Calculated properties

Task: estimate the PET-MAD-S 1.6 (machine-learned potential) result for Cs2SnBr6 [Fm-3m].
Answer: unit cell volume (36 atoms) 1311 Å³

Task: estimate the rev-vdW-DF2 result for TiNbMn$_{2}$ [P4/mmm, tetragonal].
Answer: unit cell volume (Z = 1) 54.29 Å³

Q: What does PBEsol give for Cs3V5O14 [P31m]?
A: The unit cell volume is 404.6 Å³ and the number of formula units Z is 1.

Task: estimate the r2SCAN+D4 result for BiBr$_{3}$ [R$\bar{3}$c, rhombohedral].
Answer: unit cell volume (hexagonal axes, 24 atoms) 811.2 Å³

Task: estimate the optPBE-vdW result for CoPt$_{2}$Pd$_{2}$ [I4/mmm, tetragonal].
Answer: unit cell volume 148.4 Å³ and number of formula units Z 2

Q: What does r2SCAN+rVV10 give for Rb$_{4}$Tl$_{2}$PbHg$_{8}$CdS$_{16}$ [F222, orthorhombic]?
A: The unit cell volume is 3603 Å³ and the number of formula units Z is 4.

Q: What does MACE-MPA-0 (machine-learned potential) give for Ba2TaTiO6 [P4/mmm]?
A: The unit cell volume (10 atoms) is 138.2 Å³.

Task: estimate the MACE-MPA-0 (machine-learned potential) result for AgNaZn$_{3}$O$_{4}$ [Cm, monoclinic].
Answer: unit cell volume 243.4 Å³ and number of formula units Z 2

Task: estimate the SevenNet-0+D3(BJ) (machine-learned potential) result for ZrTiO$_{4}$ [P2/c, monoclinic].
Answer: unit cell volume 157.3 Å³, number of atoms in the cell 12 and volume per atom 13.11 Å³

Q: What does PBEsol give for Pt$_{5}$Ga [P$\bar{1}$, triclinic]?
A: The unit cell volume is 89.23 Å³, the number of formula units Z is 1 and the volume per atom is 14.87 Å³.

Q: What does PBE+D3(BJ) give for InS [R3m, rhombohedral]?
A: The unit cell volume (hexagonal axes, 12 atoms) is 314.2 Å³.

Task: estimate the r2SCAN result for Ni2RhPt [P4/mmm].
Answer: unit cell volume 51.12 Å³, number of formula units Z 1 and volume per atom 12.78 Å³

Task: estimate the PBEsol result for Pd$_{8}$Ge$_{3}$Si [P$\bar{6}$m2, hexagonal].
Answer: unit cell volume 174.0 Å³ and number of atoms in the cell 12

Q: What does PET-OMat-S (machine-learned potential) give for InGaAlN$_{3}$ [Cm, monoclinic]?
A: The unit cell volume (Z = 2) is 151.5 Å³.

Task: estimate the SevenNet-0 (machine-learned potential) result for HfSi$_{3}$O$_{8}$ [C2, monoclinic].
Answer: unit cell volume 454.6 Å³ and number of atoms in the cell 24

Task: estimate the r2SCAN+rVV10 result for RbNaNp$_{2}$Br$_{8}$ [P$\bar{1}$, triclinic].
Answer: unit cell volume 435.1 Å³ and number of atoms in the cell 12

Q: What does SCAN give for ThNiSn [F$\bar{4}$3m, cubic]?
A: The unit cell volume (Z = 4) is 278.4 Å³.

Q: What does r2SCAN give for Ni$_{3}$S$_{2}$ [R32, rhombohedral]?
A: The unit cell volume (hexagonal axes, Z = 3) is 196.8 Å³ and the volume per atom is 13.12 Å³.

Task: estimate the r2SCAN result for K$_{3}$Fe$_{4}$S$_{6}$ [Fmm2, orthorhombic].
Answer: unit cell volume 1181 Å³ and number of atoms in the cell 52

Task: estimate the r2SCAN+rVV10 result for PtInTe [R-3m].
Answer: unit cell volume (hexagonal axes) 439.9 Å³ and number of formula units Z 6

Task: estimate the PBEsol result for Ca2Rh [I4/mcm].
Answer: unit cell volume (12 atoms) 296.6 Å³

Q: What does r2SCANh give for Na$_{6}$MgTiO$_{4}$(N$_{3}$)$_{4}$ [P2/m, monoclinic]?
A: The unit cell volume (Z = 1) is 276.0 Å³.

Task: estimate the HSE06 result for FeO [C2/m, monoclinic].
Answer: unit cell volume (8 atoms) 81.60 Å³

Task: estimate the r2SCAN result for CaSn$_{2}$O$_{4}$ [Imma, orthorhombic].
Answer: unit cell volume 430.6 Å³ and number of formula units Z 4

Q: What does PBEsol give for Ni3AlC [Pm-3m]?
A: The unit cell volume (Z = 1) is 51.88 Å³ and the volume per atom is 10.38 Å³.

Task: estimate the PBEsol result for Ir$_{3}$RhIn$_{4}$ [Im$\bar{3}$m, cubic].
Answer: unit cell volume 263.7 Å³ and number of formula units Z 2

Task: estimate the HSE06 result for HgBeZn₂S₂Se₂ [P2].
Answer: unit cell volume 170.0 Å³ and number of atoms in the cell 8

Q: What does r2SCAN give for Mg2VNi3Sb3 [Imm2]?
A: The unit cell volume is 314.6 Å³, the number of atoms in the cell is 18 and the volume per atom is 17.48 Å³.

Q: What does HSE06 give for FeRhCu$_{4}$ [Amm2, orthorhombic]?
A: The unit cell volume is 152.1 Å³ and the number of atoms in the cell is 12.

Task: estimate the HSE06 result for ZrTiFe$_{2}$Ir$_{2}$Ga$_{2}$ [P$\bar{4}$m2, tetragonal].
Answer: unit cell volume 111.8 Å³ and number of atoms in the cell 8

Task: estimate the r2SCAN+D4 result for Bi2Pt2AuTe4 [C2/m].
Answer: unit cell volume 472.9 Å³ and number of formula units Z 2

Task: estimate the r2SCAN+U result for CaLaFeO$_{4}$ [P4/nmm, tetragonal].
Answer: unit cell volume (14 atoms) 183.5 Å³ and volume per atom 13.11 Å³